Computed values

Formula; Symmetry; System; Theory; Remark; Result
Co-Zn compound Co2Zn; I4/mmm, no. 139; -; DFT (r2SCAN); -; mean atomic volume 12 Å3/atom
ZnNiGe2O6; C2/c, no. 15; -; r²SCAN+U; -; splitting between the top valence band and the next same-spin band 0.00 eV
zirconium zinc nitride (Zr3Zn3N); Fd-3m, no. 227; neutral Zr vacancy (V_Zr), Zr-rich; DFT (r2SCAN); -; "ΔEf without atomic relaxation 3.28 eV; change in total magnetic moment 0.0 μ_B"
Ba2Sn3O8; C2/m; interstitial H; DD-RSH-CAM; further charges may be stable; "E(+1/-1) - E_VBM 5.11 eV; E_CBM - E(+1/-1) 0.41 eV"
ordered AlP0.6As0.4; Imm2, no. 44; -; DFT (LDA); -; harmonic mean of the directional hole effective masses 0.328 m_0
Li2Nb2Rh2TlIn; P-4m2; -; r²SCAN+rVV10; -; formation energy from the elements -0.3 eV atom⁻¹
magnesium platinum copper boride (Mg2Pt5CuB2); P4/mbm, no. 127; -; DFT (r2SCAN); -; "magnitude of the Cu quadrupole coupling constant 2.26 MHz; highest NQR transition frequency for Cu 1.13 MHz; EFG tensor eigenvalue Vzz for B -0.58 ×10²¹ V/m²; asymmetry parameter η of the B EFG tensor 0.71; magnitude of the B quadrupole coupling constant 0.571 MHz; highest NQR transition frequency for B 0.309 MHz"
lithium barium tantalum nitride (Li3Ba2TaN4); C2/c, no. 15; (100) facet, top layer Li, then Ba, from the bulk band edges; DFT (r2SCAN); -; surface electron affinity χ -0.1 eV
La-Au-Zn-In compound La2Au3ZnIn4; P-4m2, no. 115; -; DFT (r2SCAN); -; "interband imaginary permittivity ε″ at 0.5 eV 44; interband imaginary permittivity ε″ at 0.75 eV 33; interband imaginary permittivity ε″ at 1 eV 23; interband imaginary permittivity ε″ at 1.25 eV 18; interband imaginary permittivity ε″ at 1.5 eV 20; interband imaginary permittivity ε″ at 2 eV 15"
Mo-Cu-Al compound MoCu4Al; Cmmm, no. 65; -; DFT (r2SCAN); -; room-temperature resistivity 28 μΩ-cm
BaZn3V2O8(OH)2; R-3m, no. 166; -; r²SCAN+SOC; -; "spin-orbit-induced spin splitting in the valence band 0.00 meV; linear-in-k valence-band spin-splitting parameter 0.00 eV Å; conduction-band spin splitting Δc 0.00 meV; spin-splitting coefficient α for conduction electrons 0.00 eV Å"
Gd2OSe2; Pnma; at 300 K; DFT (r2SCAN); -; "third- to second-order force ratio F3/F2 in percent at classical thermal displacements 16; percent 4-phonon contribution to τ⁻¹ of heat-carrying phonons 5; percentage contribution of tunneling to thermal conductivity 5"